{"compound": "Ca₃Co₂Cu₂As₄", "space_group": "P-3m1", "method": "r2SCAN", "distance to the convex hull [meV per atom]": 39, "atomization energy per atom [eV/atom]": 3.93, "electronic DOS g(E_F) [per eV per atom]": 0.32, "bare electronic specific heat coefficient γ [mJ/(mol K²)]": 8.4, "volumetric mass density [g/cc]": 5.18}